With GGA-PBEsol, we obtain for cubic ordered Ga0.25Al0.75As (space group P-43m) a unit cell volume (8 atoms) of 183.1 Å³.

With r²SCAN, we obtain for tetragonal NbPdBi (space group I4/mmm) a unit-cell volume (12 atoms) of 244.2 Å³.

With r²SCAN, we obtain for CuPd5Se8 (space group F-43m) a unit cell volume (56 atoms) of 1159 Å³ and a volume per atom of 20.70 Å³.

Calculations on orthorhombic AgCNSe (space group Pnnm) with r²SCAN yield a conventional cell volume (16 atoms) of 357.0 Å³ and a volume per atom of 22.31 Å³.

Calculations on orthorhombic CrTiF7 (space group Imma) with r²SCAN+U yield a conventional cell volume (Z = 4) of 508.0 Å³.

Calculations on Zr2IBr3 (space group Pmn21) with r²SCAN+rVV10 yield a unit cell volume (12 atoms) of 330.1 Å³.

With r²SCAN, we obtain for orthorhombic BaPrNiO4 (space group Cmmm) a unit cell volume of 381.6 Å³, a number of formula units Z of 4 and a volume per atom of 13.63 Å³.

With r²SCAN, we obtain for hexagonal Sc2Rh3Si (space group P6_3/mmc) a conventional cell volume of 187.7 Å³, a number of formula units Z of 2 and a volume per atom of 15.64 Å³.

Calculations on cubic RuRhAl2 (space group Fm-3m) with GGA-PBEsol yield a unit cell volume (Z = 4) of 209.6 Å³.

Calculations on rhombohedral PdPt3Te3Se5 (space group R3) with GGA-PBEsol yield a unit cell volume (hexagonal axes, Z = 3) of 753.8 Å³.

With MACE-MPA-0 (machine-learned potential), we obtain for Zr2MoAg (space group P4/mmm) a unit cell volume of 78.07 Å³ and a number of atoms in the cell of 4.

With r²SCAN+D3(BJ), we obtain for ZrTiSn3Se10 (space group Cm) a volume of the conventional unit cell (30 atoms) of 764.4 Å³ and a volume per atom of 25.48 Å³.

Calculations on CdZn4Al2 (space group C2/m) with r²SCAN yield a conventional cell volume of 229.6 Å³, a number of atoms in the cell of 14 and a volume per atom of 16.40 Å³.

With DFT-LDA, we obtain for orthorhombic ordered Sc0.5In0.5N (space group Pmmn) a conventional cell volume (8 atoms) of 92.22 Å³ and a volume per atom of 11.53 Å³.

Calculations on monoclinic YInBr6 (space group C2) with rVV10 yield a volume of the unit cell of 526.3 Å³ and a number of formula units Z of 2.

Calculations on α-Ga2O3 (space group R-3c) with MACE-MPA-0 (machine-learned potential) yield a conventional cell volume (hexagonal axes) of 298.8 Å³ and a number of atoms in the cell of 30.

With r²SCAN+rVV10, we obtain for tetragonal TeO2 (space group P4_2/mbc) a conventional cell volume (Z = 8) of 383.3 Å³.

Calculations on CuPt-ordered InAlP2 (space group R3m) with GFN1-xTB (tight binding) yield a unit cell volume (hexagonal axes) of 285.5 Å³ and a number of formula units Z of 3.

Calculations on triclinic W4Sb2Se11 (space group P1) with optB86b-vdW yield a volume of the conventional unit cell (Z = 1) of 425.5 Å³.

With r²SCAN, we obtain for tetragonal Li2MgSnS4 (space group I-4) a volume of the conventional unit cell of 354.8 Å³ and a number of atoms in the cell of 16.

Calculations on Sc6RhGa5 (space group Cmmm) with r²SCAN yield a volume of the conventional unit cell of 439.2 Å³ and a number of formula units Z of 2.

With r²SCAN, we obtain for tetragonal Tl2InAlP4 (space group I-4) a unit cell volume of 401.4 Å³ and a number of atoms in the cell of 16.

Calculations on monoclinic MgCu2SiS2TeSe (space group Cm) with PBEsol+D3(BJ) yield a volume of the unit cell (Z = 2) of 325.4 Å³.

Calculations on monoclinic BaY3InSi2 (space group Pm) with r²SCAN yield a unit cell volume of 1979 Å³ and a number of formula units Z of 10.

With r²SCAN, we obtain for orthorhombic HoNi4In (space group Cmmm) a unit-cell volume (12 atoms) of 178.1 Å³.

Calculations on BaLaTi2O5N (space group Pmc21) with HSE yield a volume of the conventional unit cell (20 atoms) of 247.8 Å³.

Calculations on Rb3P (space group P63/mmc) with r²SCAN+rVV10 yield a conventional cell volume (Z = 2) of 315.2 Å³.

Calculations on monoclinic Co2V2O7 (space group C2/m) with r²SCAN+U yield a unit cell volume of 252.3 Å³ and a number of formula units Z of 2.

With r²SCAN, we obtain for BaAl2ZrO6 (space group Pbcn) a volume of the unit cell of 535.6 Å³ and a number of formula units Z of 4.

With GGA-PBEsol, we obtain for monoclinic BiS2 (space group C2/c) a unit cell volume of 586.5 Å³ and a number of formula units Z of 8.

With PET-OMat-S (machine-learned potential), we obtain for orthorhombic TiMnSi2 (space group Pmn2_1) a volume of the unit cell (8 atoms) of 106.0 Å³ and a volume per atom of 13.25 Å³.

With AM05, we obtain for tetragonal Nd4InSbS9 (space group P4_32_12) a cell volume (120 atoms) of 2818 Å³.